Calculations on cubic SrTiO3(100) covered by cubic MgAl2O4(100), lattice match 2 with r²SCAN+rVV10 with HSE06 band edges yield an E_v(MgAl2O4) - E_v(SrTiO3) of -1.25 eV and an E_c(MgAl2O4) - E_c(SrTiO3) of 2.68 eV.
With r²SCAN+rVV10 with HSE06 band edges, we obtain for hexagonal Li3P(0001) covered by rhombohedral MnTiO3(0001) an E_v(MnTiO3) - E_v(Li3P) of -1.41 eV and an E_c(MnTiO3) - E_c(Li3P) of 0.66 eV.
With r²SCAN+rVV10 with HSE06 band edges, we obtain for tetragonal CuInS2(103) covered by orthorhombic CdP2(100) an E_v(CdP2) - E_v(CuInS2) of -0.271 eV and an E_c(CdP2) - E_c(CuInS2) of 0.658 eV.
With r²SCAN+rVV10 with HSE06 band edges, we obtain for cubic SrTiO3(110) covered by cubic HoNiSb(110) (remark: 4f levels left out) an E_v(HoNiSb) - E_v(SrTiO3) of 3.15 eV and an E_c(HoNiSb) - E_c(SrTiO3) of 0.228 eV.
With HSE06 hybrid DFT, we obtain for cubic SiGe(110) covered by cubic ZnS(110), lattice match 2 (remark: this method missed its lab check) an E_v(ZnS) - E_v(SiGe) of -2.13 eV.
Calculations on tetragonal CdZnTe2(100) [zincblende (110)] covered by tetragonal InGaSb2(112) [zincblende (110)], lattice match 3 with r²SCAN+rVV10 with HSE06 band edges (remark: not checked against measurements) yield an E_v(InGaSb2) - E_v(CdZnTe2) of 0.77 eV and an E_c(InGaSb2) - E_c(CdZnTe2) of -0.65 eV.
With r²SCAN+rVV10 with HSE06 band edges, we obtain for monoclinic VS4(11-1) covered by trigonal MgI2(0001) an E_v(MgI2) - E_v(VS4) of -1.35 eV and an E_c(MgI2) - E_c(VS4) of 1.23 eV.
With r²SCAN+rVV10 with HSE06 band edges, we obtain for Pnma CaSc2O4(001) on R-3m YOF(0001) an E_v(CaSc2O4) - E_v(YOF) of 1.02 eV and an E_c(CaSc2O4) - E_c(YOF) of -0.45 eV.
With r²SCAN+rVV10 with HSE06 band edges, we obtain for orthorhombic NaMgF3(010) covered by cubic CaF2(110), lattice match 2 an E_v(CaF2) - E_v(NaMgF3) of -0.0660 eV and an E_c(CaF2) - E_c(NaMgF3) of -0.183 eV.
With r²SCAN+rVV10 with HSE06 band edges, we obtain for P3121 AlAsO4(0001) on I-42d SiO2(101) an E_v(AlAsO4) - E_v(SiO2) of -0.562 eV and an E_c(AlAsO4) - E_c(SiO2) of -2.16 eV.
With r²SCAN+rVV10 with HSE06 band edges, we obtain for Fm-3m KH(110) on Imma Ca3GeO(121) an E_v(KH) - E_v(Ca3GeO) of -3.72 eV and an E_c(KH) - E_c(Ca3GeO) of 0.17 eV.
With r²SCAN+rVV10 with HSE06 band edges, we obtain for F-43m TiPtGe(100) on I41/amd Mg2NF(001) an E_v(TiPtGe) - E_v(Mg2NF) of 2.41 eV and an E_c(TiPtGe) - E_c(Mg2NF) of 0.241 eV.
Calculations on orthorhombic MgTi2O5(001) covered by trigonal HfS2(0001) with r²SCAN+rVV10 with HSE06 band edges yield an E_v(HfS2) - E_v(MgTi2O5) of -0.68 eV and an E_c(HfS2) - E_c(MgTi2O5) of -3.28 eV.
Calculations on Fm-3m BaF2(110) on I-42d CuInTe2(110) with r²SCAN+rVV10 with HSE06 band edges yield an E_v(BaF2) - E_v(CuInTe2) of -4.79 eV and an E_c(BaF2) - E_c(CuInTe2) of 3.21 eV.
With r²SCAN+rVV10 with HSE06 band edges, we obtain for cubic ScNiSb(110) covered by monoclinic Ga2Se3(010) an E_v(Ga2Se3) - E_v(ScNiSb) of -1.02 eV and an E_c(Ga2Se3) - E_c(ScNiSb) of 0.678 eV.
Calculations on R-3c Al2O3(0001) on R-3 NaBiO3(0001) with r²SCAN+rVV10 with HSE06 band edges yield an E_v(Al2O3) - E_v(NaBiO3) of 1.26 eV and an E_c(Al2O3) - E_c(NaBiO3) of 6.83 eV.
Calculations on orthorhombic BaZnF4(010) covered by monoclinic ZnWO4(110) with r²SCAN+rVV10 with HSE06 band edges yield an E_v(ZnWO4) - E_v(BaZnF4) of 1.33 eV and an E_c(ZnWO4) - E_c(BaZnF4) of -1.49 eV.
Calculations on cubic ScAuSn(110) covered by cubic Mg2Si(110) with r²SCAN+rVV10 with HSE06 band edges yield an E_v(Mg2Si) - E_v(ScAuSn) of -0.807 eV and an E_c(Mg2Si) - E_c(ScAuSn) of -0.425 eV.
Calculations on Ia-3 Sc2O3(100) on Fm-3m Tl2PtCl6(100) with r²SCAN+rVV10 with HSE06 band edges yield an E_v(Sc2O3) - E_v(Tl2PtCl6) of 0.12 eV and an E_c(Sc2O3) - E_c(Tl2PtCl6) of 3.24 eV.
Calculations on P41212 SiO2(100) on I-43m Li3NbO4(110) with r²SCAN+rVV10 with HSE06 band edges yield an E_v(SiO2) - E_v(Li3NbO4) of -1.08 eV and an E_c(SiO2) - E_c(Li3NbO4) of 0.991 eV.
With r²SCAN+rVV10 with HSE06 band edges, we obtain for tetragonal BaSe3(001) covered by tetragonal CaO2(001) an E_v(CaO2) - E_v(BaSe3) of 0.116 eV and an E_c(CaO2) - E_c(BaSe3) of 3.37 eV.
Calculations on Fd-3m Ge(111) on P63/mmc InSe(0001) with r²SCAN+rVV10 with HSE06 band edges yield an E_v(Ge) - E_v(InSe) of 0.85 eV and an E_c(Ge) - E_c(InSe) of 0.39 eV.
With r²SCAN+rVV10 with HSE06 band edges, we obtain for Fm-3m NaBr(100) on I4/mcm KN3(001) an E_v(NaBr) - E_v(KN3) of -0.0216 eV and an E_c(NaBr) - E_c(KN3) of -0.204 eV.
With r²SCAN+rVV10 with HSE06 band edges, we obtain for cubic KBr(100) covered by cubic YPtSb(100) an E_v(YPtSb) - E_v(KBr) of 4.71 eV and an E_c(YPtSb) - E_c(KBr) of -0.161 eV.
With r²SCAN+rVV10 with HSE06 band edges, we obtain for tetragonal AgGaS2(110) covered by rhombohedral RbHoSe2(10-11) (remark: 4f levels left out) an E_v(RbHoSe2) - E_v(AgGaS2) of 0.19 eV and an E_c(RbHoSe2) - E_c(AgGaS2) of 0.48 eV.
With r²SCAN+rVV10 with HSE06 band edges, we obtain for orthorhombic Mg2PN3(100) covered by rhombohedral MoS2(0001) an E_v(MoS2) - E_v(Mg2PN3) of -0.46 eV and an E_c(MoS2) - E_c(Mg2PN3) of -4.20 eV.
With r²SCAN+rVV10 with HSE06 band edges, we obtain for R-3m RbDyO2(0001) on Pnma Ca3AsN(110) (remark: 4f levels left out) an E_v(RbDyO2) - E_v(Ca3AsN) of -0.06 eV and an E_c(RbDyO2) - E_c(Ca3AsN) of 3.35 eV.
With r²SCAN+rVV10 with HSE06 band edges, we obtain for tetragonal PdSe(001) covered by cubic GaSb(100) an E_v(GaSb) - E_v(PdSe) of 0.65 eV and an E_c(GaSb) - E_c(PdSe) of 0.35 eV.
With r²SCAN+rVV10 with HSE06 band edges, we obtain for rhombohedral YOF(01-12) covered by monoclinic Bi2Se3O10(110) an E_v(Bi2Se3O10) - E_v(YOF) of 0.395 eV.
Calculations on I4mm BaSrTi2O6(110) [perovskite (100)] on Cmc21 Cs2S3(010) with r²SCAN+rVV10 with HSE06 band edges yield an E_v(BaSrTi2O6) - E_v(Cs2S3) of -1.63 eV and an E_c(BaSrTi2O6) - E_c(Cs2S3) of -0.746 eV.
With r²SCAN+rVV10 with HSE06 band edges, we obtain for R-3m BaTiF6(01-12) on R-3c InBO3(10-14) an E_v(BaTiF6) - E_v(InBO3) of -1.83 eV and an E_c(BaTiF6) - E_c(InBO3) of 0.05 eV.
With r²SCAN+rVV10, we obtain for tetragonal CuAlS2(110) covered by cubic ZnS(110) an E_v(ZnS) - E_v(CuAlS2) of -0.97 eV.